F7 Ge1 K3 in #127 / r2SCAN meta-GGA / energy above hull 9 meV/atom / cohesive energy 4.12 eV/atom / density 3.18 g/cm³
CuAuSe2S2 in P21/m / r2SCAN shifted to the HSE06 gap / refractive index at 589 nm (at 47° from a) 3.49 / refractive index at 589 nm (along b) 4.95 / refractive index at 589 nm (at 41° from c) 4.92
trigonal ZrSe2(0001) covered by tetragonal W5Si3(110) / r2SCAN+rVV10 / shortest distance across 2.55 Å / interface dipole -0.54 eV
Na3AsS4 (sodium thioarsenate) in #31, fixed Ag3AsS4 cell / r2SCAN meta-GGA / lowest optical phonon at the zone centre (negative if imaginary) 53.19 cm⁻¹
Cs1 Mg2 P3 Zn2 in #115 / r2SCAN meta-GGA / electron density of states mass 0.37 m_e / effective density of conduction states at 300 K 5.7e+18 per cm³ / distance to the next conduction band 1.08 eV / hole mass 1.3 m_e / hole density of states mass 2.6 m_e / effective density of valence states at 300 K 1.1e+20 per cm³
MoSSe/ZrS2 heterobilayer / r2SCAN+rVV10 / binding energy 15.69 meV/Å² / spacing 3.416 Å / interface dipole -0.081 eV
Al2 Nb1 Ti3 W2 in #107 / DFT (PBEsol) / formation energy -0.3 eV per atom
C4 Nb2 Ta1 W1 in #160, R3m ordering, 20% unlike pairs / r2SCAN+D3(BJ) / density of states within about 0.4 eV of the Fermi level 0.350 states/eV per atom
Ba1 Bi1 F1 Mn1 in #129 / r2SCAN+rVV10 / mean Bader basin volume (Ba) 25.8 Å³ / mean Bader basin volume (Mn) 17.4 Å³ / mean Bader basin volume (Bi) 42.0 Å³ / mean Bader basin volume (F) 15.2 Å³
F7 Sb1 Xe1 in #14 / r2SCAN+rVV10 / volume 17 Å³ per atom
N3 Sc1 W1 in #26 / r2SCAN meta-GGA / volume 12 Å³ per atom
As4 S29 in #1, S-site P / r2SCAN+rVV10, against HSE06's band edges / defect's donor level, below the conduction-band bottom 2.79 eV / defect's acceptor level, above the valence-band top 1.98 eV / defect's deepest level, from the nearer band edge 1.15 eV / peak energy of the acceptor's emission 1.73 eV / defect's classical barrier to capture 3.05 eV
Ce1 H1 N2 U1 in #129 / r2SCAN meta-GGA / site moments (Ce) 0.76 μB / site moments (U) 1.31 μB
HfTiPtS6 in P3m1 / r2SCAN+D3(BJ) / volume 20 Å³ per atom
Bi1 Ca1 Sc1 in #139 / r2SCAN+rVV10 (remark: metallic, and in good metals electrons carry most of the heat) / bulk over shear modulus 1.55 / longitudinal sound speed 4.01 km/s / transverse sound speed 2.36 km/s / mean sound speed 2.62 km/s / Debye temperature 255 K / minimum lattice thermal conductivity 0.52 W/(m K)
Ba1 Ca2 Zn3 in #123 / r2SCAN meta-GGA / shear modulus 18.0 GPa / Young's modulus 45.3 GPa / Poisson ratio 0.26 / density 4.22 g/cm³ / hydrostatic bulk modulus 31.3 GPa / universal anisotropy index 0.48